Within r2SCAN with HSE06 band edges, H at an interstitial site in Lu6WO12 (space group R-3, #148) is found to have an emission bandwidth at room temperature for hole capture by a center of charge 0 of 0.64 eV.
Within r2SCAN+rVV10 with HSE06 band edges, a Te monovacancy in zinc telluride (ZnTe) is found to have an emission bandwidth at room temperature for hole capture by a center of charge +1 of 0.48 eV.
Li replacing Cd in MgCdTe2 (space group Pmc21, #26) was studied in r2SCAN+rVV10 with HSE06 band edges (remark: further charges may be stable), where its emission bandwidth at room temperature for electron capture by a center of charge 0 equals 0.33 eV.
P on Al's site in GaAl4P5 (space group Imm2) (site 4d at 0 0.4 0) was studied in r2SCAN with HSE06 band edges, where its emission bandwidth at room temperature for hole capture by a center of charge +1 equals 0.29 eV.
Within r2SCAN with HSE06 band edges, N replacing O in Ra2In2O5 (space group Ima2, #46) (site 4b at 0.25 0.65 0.34) is found to have an emission bandwidth at room temperature for hole capture by a center of charge -1 of 0.49 eV.
Within r2SCAN+rVV10 with HSE06 band edges, Sb on Se's site in ScSiSe3 (space group R-3) (remark: further charges may be stable) is found to have an emission bandwidth at room temperature for hole capture by a center of charge -1 of 0.29 eV.
I replacing Se in Rb3GePSe7 (space group P-1, #2) (site 2i at 0.47 0.48 0.7) was studied in r2SCAN+rVV10 with HSE06 band edges, where its emission bandwidth at room temperature for hole capture by a center of charge -1 equals 0.37 eV.
Within r2SCAN+rVV10 with HSE06 band edges, Mg replacing In in In2Se2S (space group C2/m, #12) (site 4i at 0.34 0 -0.0) (remark: further charges may be stable; The perfect crystal gains by a distortion that a defect or a carrier set off in another calculation, so it is probably unstable at 0 K, and these numbers are for the undistorted form) is found to have an emission bandwidth at room temperature for electron capture by a center of charge 0 of 0.36 eV.
Y on the Rb site in RbYS2 (space group R-3m, #166) was studied in r2SCAN+rVV10 with HSE06 band edges (remark: further charges may be stable), where its emission bandwidth at room temperature for hole capture by a center of charge +1 equals 0.38 eV.
Within r2SCAN with HSE06 band edges, Co replacing Zr in zirconium dioxide (ZrO2) (space group Pca21, #29) is found to have an emission bandwidth at room temperature for electron capture by a center of charge -1 of 0.68 eV.
Within r2SCAN with HSE06 band edges, N on the F site in Ba2BN2F (space group Pnma, #62) is found to have an emission bandwidth at room temperature for hole capture by a center of charge -2 of 0.50 eV.
F replacing O in Li4InAsO6 (space group C2, #5) (site 4c at 0.22 0.01 0.73) was studied in r2SCAN with HSE06 band edges, where its emission bandwidth at room temperature for hole capture by a center of charge -1 equals 0.78 eV.